First-principles data

DFT (r2SCAN) gives TiIrPtAl (I-4m2, tetragonal) a wavelength of the dip in R(λ) of 690 nm and a reflectivity at the dip wavelength of 49 %.
r²SCAN+U gives SrBiMn2O6 (I4mm, tetragonal) a wavelength of the dip in R(λ) of 520 nm and a reflectivity at the dip wavelength of 9 %.
DFT (r2SCAN) predicts that Mg2Ru2Sn (P4/mbm, tetragonal) has a wavelength of the dip in R(λ) of 400 nm and a reflectivity at the dip wavelength of 41 %.
DFT (r2SCAN) gives Zr2CuSb3 (P-4m2, tetragonal) a wavelength of the dip in R(λ) of 560 nm and a reflectivity at the dip wavelength of 42 %.
r²SCAN+rVV10 gives Cm2SiAt2 (P-3m1, trigonal) a wavelength of the dip in R(λ) of 460 nm and a reflectivity at the dip wavelength of 23 %.
r²SCAN+rVV10 predicts that Mg2GeBi (R3m, rhombohedral) has a wavelength of the dip in R(λ) of 710 nm and a reflectivity at the dip wavelength of 33 %.
DFT (r2SCAN) gives Hf2TiZn (P4/mmm, tetragonal) a wavelength of the dip in R(λ) of 720 nm and a reflectivity at the dip wavelength of 46 %.
DFT (r2SCAN) predicts that Fe2AlSi (Fm-3m, cubic) has a wavelength of the dip in R(λ) of 420 nm and a reflectivity at the dip wavelength of 40 %.
DFT (r2SCAN) gives La2Rh5SnB2 (P4/mbm, tetragonal) a wavelength of the dip in R(λ) of 690 nm and a reflectivity at the dip wavelength of 41 %.
DFT (r2SCAN) predicts that ordered NiIn0.2Al0.8 (P4/mmm, tetragonal) has a wavelength of the dip in R(λ) of 630 nm and a reflectivity at the dip wavelength of 33 %.
DFT (r2SCAN) gives Y2Os2Ge2B (C2/m, monoclinic) a wavelength of the dip in R(λ) of 620 nm and a reflectivity at the dip wavelength of 39 %.
DFT (r2SCAN) predicts that TiPd3Zn2 (P4/mmm, tetragonal) has a wavelength of the dip in R(λ) of 470 nm and a reflectivity at the dip wavelength of 50 %.
DFT (r2SCAN) predicts that NbPdPtAl (P4mm) has a wavelength of the dip in R(λ) of 420 nm and a reflectivity at the dip wavelength of 41 %.
DFT (r2SCAN) predicts that SrAgAuIn (R3m, rhombohedral) has a wavelength of the dip in R(λ) of 400 nm and a reflectivity at the dip wavelength of 36 %.
DFT (r2SCAN) gives La2Pd3Al2 (Cmcm) a wavelength of the dip in R(λ) of 480 nm and a reflectivity at the dip wavelength of 46 %.
DFT (r2SCAN) gives Ta2Ru5Rh (Pbam) a wavelength of the dip in R(λ) of 540 nm and a reflectivity at the dip wavelength of 52 %.